Simulation summary

DFT (r2SCAN) run on MgPtAgZn in F-43m finished: D(E_F) with spin-orbit interaction = 0.30 per eV per atom
DFT (r2SCAN) run on Ta2NbAlB8 (tantalum niobium aluminum boride) in P6/mmm, No. 191 finished: D(E_F) with spin-orbit interaction = 0.24 per eV per atom, cohesion energy calculated with SO coupling = 6.75 eV atom⁻¹
r2SCAN+rVV10 run on Cs5PtSb2 (cesium platinum antimonide) in R-3m, No. 166 finished: D(E_F) with spin-orbit interaction = 0.27 per eV per atom
DFT (r2SCAN) run on Ir2GaB2 (iridium gallium boride) in I4/mmm, No. 139 finished: D(E_F) with spin-orbit interaction = 0.34 per eV per atom
DFT (r2SCAN) run on Ca-Au-Ga compound Ca4Au3Ga in Pmm2, No. 25 finished: D(E_F) with spin-orbit interaction = 0.62 per eV per atom
DFT (r2SCAN) run on Nb-Mo-Ir compound Nb3Mo2Ir in Cmmm, No. 65 finished: D(E_F) with spin-orbit interaction = 0.42 per eV per atom
r2SCAN+rVV10 run on Bi4InTe7 (bismuth indium telluride) in P-3m1, No. 164 finished: D(E_F) with spin-orbit interaction = 0.41 per eV per atom
DFT (r2SCAN) run on Y3Mg2Au3In in Amm2 finished: D(E_F) with spin-orbit interaction = 0.59 per eV per atom